Crystal  Space group  Case  Method  Remark  ZPL for capture of a valence-band hole (initial charge state 0) [eV]  Relaxation energy for hole capture in charge state 0 [eV]  ⟨ħω⟩ (h⁺ capture, initial q = 0) [meV]  Huang–Rhys factor (lower bound) for hole capture in the 0 charge state  Crossing-point barrier for nonradiative multiphonon hole capture by the center in charge state 0 [eV]  Luminescence peak if a centre of charge 0 captures a hole radiatively [eV]
YCaLiBr₆  P3̄1c, trigonal  Ca-on-Li antisite  r2SCAN+rVV10 with HSE06 band edges  further charges may be stable  4.17  0.75  23  32.7  3.93  3.42